First-principles data

crystal	space group	case	theory	remark	result	observed
Sc$_2$HfZrTi$_4$Sb$_4$	Amm2	-	DFT (r2SCAN)	-	formation energy -0.73 eV per atom	-
Zr$_{0.5}$Ti$_{0.42}$La$_{0.08}$O$_x$ glass	-	-	r2SCAN+rVV10	a learned potential made the glass; this method failed its lab check; its conductivities tend to be low	Allen-Feldman thermal conductivity (100 K) 0.474 W/(m K); Allen-Feldman thermal conductivity (150 K) 0.686 W/(m K); Allen-Feldman thermal conductivity (200 K) 0.841 W/(m K); Allen-Feldman thermal conductivity (250 K) 0.950 W/(m K); Allen-Feldman thermal conductivity (400 K) 1.12 W/(m K); Allen-Feldman thermal conductivity (500 K) 1.18 W/(m K)	-
hexagonal GaN	-	defect pair of a C-for-N substitution and a Sc-for-Ga substitution	hybrid DFT (HSE06)	-	binding energy (positive if they attract) (C_N(0) + Sc_Ga(0) → C_N–Sc_Ga(0)) 0.16 eV; binding energy (positive if they attract) (C_N(-1) + Sc_Ga(0) → C_N–Sc_Ga(-1)) -0.47 eV	-
Ba2YTe3	C2/m	-	r2SCAN+rVV10	-	nearest neighbours (Y–Te) 3.15 Å; nearest neighbours (Ba–Te) 3.35 Å	-
Rb2WSe4	Pnma	-	hybrid DFT (HSE06)	-	computed band gap 2.00 eV	-
Sc$_2$RhCu	Fm-3m	-	DFT (r2SCAN)	-	reflectance (450 nm) 31 %; reflectance (550 nm) 43 %; reflectance (633 nm) 43 %; reflectance (650 nm) 45 %	-
Cs$_2$NaAlF$_6$	Fm-3m	-	G0W0+BSE	-	binding energy of the lowest direct exciton 1.332 eV; energy of the lowest bright exciton 9.305 eV; refractive index at 589 nm with excitons 1.522	-
Ta$_{0.71}$Al$_{0.17}$Y$_{0.12}$O$_x$ glass	-	-	r2SCAN+rVV10	a learned potential made the glass	density 6.71 g/cm³	-
pyrite-type PdSe$_2$	-	-	DFT (r2SCAN)	-	formation energy -0.28 eV per atom	-
Al$_6$C$_3$N$_2$	R-3m	-	MACE-MPA-0 (machine-learned potential)	-	shear modulus (Hill average) 96.20 GPa; Young's modulus (Hill average) 246.7 GPa; elastic constant C11 337.5 GPa; elastic constant C12 144.5 GPa; elastic constant C13 90.72 GPa; elastic constant C33 372.9 GPa	-
Li2SrVCl6	R3	-	r2SCAN+U	-	volume 22.8 Å³ per atom	-
RbBe$_2$(BO$_3$)F$_2$	R-3c	neutral Rb vacancy, in the rubidium-rich limit	DFT (r2SCAN)	-	unrelaxed formation energy 7.29 eV	-
Bi$_5$SiS$_4$	I4/m	-	hybrid DFT (HSE06)	-	density of states within about 0.2 eV of the Fermi level 0.431 states/eV per atom	-
Ta$_2$O$_5$	Pmmn	Ce-for-Ta substitution, 25% Ce-doped	DFT (r2SCAN)	-	net spin moment of the cell 0.945 μB; largest spin moment on one atom 0.254 μB	-
Ga$_2$BN$_2$As	Imm2	-	DFT-PBEsol	-	electron effective mass 0.17 electron masses	-
Zr5FeRu4	P4/mmm	-	DFT (r2SCAN)	-	elastic constant (C11) 344 GPa; elastic constant (C12) 97.4 GPa; elastic constant (C13) 98.2 GPa; elastic constant (C33) 335 GPa; elastic constant (C44) 62.7 GPa; elastic constant (C66) 64.3 GPa	-
Pb$_2$HfO$_4$	P4$_2$/mbc	using the Sn$_2$HfO$_4$ cell parameters	DFT (r2SCAN)	-	mean distance to the nearest neighbour 2.114 Å; mean distance from the Pb site to its 3 nearest neighbours 2.231 Å	-
orthorhombic PrScO$_3$	-	at the r2SCAN geometry	hybrid DFT (HSE06)	4f levels left out	computed least direct gap 6.09 eV	band gap = 4.74 eV
Cu$_2$MgSiS$_4$(010) (Pmn2$_1$) on TiO$_2$(100) (P4$_2$/mnm)	-	-	r2SCAN+rVV10	-	work of separation 0.22 J/m²; shortest distance across 2.09 Å; interface dipole -0.17 eV	-
Rb3CePu2S6	C2/m	-	r2SCAN+rVV10	-	electrons per atom (filled shells, Pu 5f) 5.3; band centre from the valence band top (filled shells, Pu 5f) -1.14 eV; electrons per atom (filled shells, S 3p) 4.8; band centre from the valence band top (filled shells, S 3p) -3.16 eV	-
Mg$_2$NbN$_3$	C2/c	H in an interstitial position, at the allowed chemical potentials that minimize its formation energy	r2SCAN with HSE06 band edges	-	formation energy with Fermi level at valence band top (charge +1) -0.04 eV; formation energy with Fermi level at valence band top (charge -1) 3.85 eV	-
InSe(0001) (R3m) on PbO(100) (Pbcm)	-	-	r2SCAN+rVV10	-	work of separation 0.28 J/m²; shortest distance across 3.75 Å; interface dipole 0.23 eV	-
ZrO$_2$(100) (P4$_2$/nmc) deposited on Sb$_2$Te$_2$Se(0001) (R-3m), coincidence cell 2	-	-	r2SCAN+rVV10 with HSE06 band edges	-	valence offset (film less substrate) -1.99 eV; conduction offset (film less substrate) 3.50 eV	-
Hf$_2$GaC	R-3m	-	DFT-PBEsol	-	elastic Debye temperature 387.3 K	-